double perovskite La₂MgGeO₆
functional: r2SCAN for the defects, against the other code's G0W0 band edges
p-type pinning level above the G0W0 valence band edge: 1.69 eV
n-type doping limit below the G0W0 CBM: 3.03 eV